First-principles data

DFT-HSE06 run on zinc-blende InP (F-43m), N-S pair (N_P–S_P) (remark: shallow levels aren't counted) finished: stable charge state for all Fermi levels in the gap = 1 e